Task: estimate the SG4 result for SnAg2Au2Sb (space group R3m, no. 160).
Answer: unit cell volume (hexagonal axes) 394.8 Å³ and number of atoms in the cell 18